Calculated properties

formula; symmetry; functional; result
Ba2TaOsO6; P4/mmm; MACE-MPA-0 (machine-learned potential); "cell volume V 139.2 Å³; number of atoms in the cell 10"
MnAl3O6; P-1; PBE; "volume of the conventional unit cell (Z = 2) 203.6 Å³; volume per atom 10.18 Å³"
Ti2RuSn; F-43m; r2SCAN; volume of the unit cell (16 atoms) 263.2 Å³
Cu2CdSnSe3S; Cm; r²SCAN+rVV10; "volume of the unit cell (16 atoms) 373.0 Å³; volume per atom 23.31 Å³"
LaSn3As4; R-3m; r2SCAN; "conventional cell volume (hexagonal axes, 24 atoms) 611.3 Å³; volume per atom 25.47 Å³"
Sb2SI; R-3m; rev-vdW-DF2; "unit-cell volume (hexagonal axes) 746.2 Å³; number of formula units Z 6"
KBa3Sr4Ir4Ta4O24; P-42m; r2SCAN; "volume of the unit cell 515.2 Å³; number of atoms in the cell 40; volume per atom 12.88 Å³"
ZrNbO4; R-3m; r2SCAN; "volume of the unit cell (hexagonal axes) 191.5 Å³; number of atoms in the cell 18; volume per atom 10.64 Å³"
WNi3; P63/mmc; EAM (force field); cell volume (8 atoms) 93.89 Å³
MgCdSi2Sb3As; P1; Hartree-Fock; unit cell volume (8 atoms) 238.2 Å³
TiO2; P3121; PBEsol; unit-cell volume (9 atoms) 174.8 Å³
VO(AsO4); P4/n; r2SCAN; "unit cell volume (Z = 2) 172.2 Å³; volume per atom 12.30 Å³"
Co3GeSi2; P21; PBEsol; "unit-cell volume 264.0 Å³; number of atoms in the cell 24"
CdHg3Se4; P-43m; Stillinger-Weber (force field); "volume of the unit cell 224.3 Å³; number of formula units Z 1"
CsBi2VO6; Pca21; r²SCAN+rVV10; "volume of the conventional unit cell 756.4 Å³; number of formula units Z 4"
Zn5S4Se; R3m; r²SCAN+D4; "volume of the unit cell (hexagonal axes) 598.6 Å³; number of formula units Z 3"